DFT results

Formula & Space group & Functional & Remark & Mixing enthalpy (reference states: Rh and Ag, both in space group Fm$\bar{3}$m) [meV/atom] \\
\hline
AgRh3 & Pm-3m & PBE & doubtful: it includes the strain energy of another functional's geometry & 287.7 \\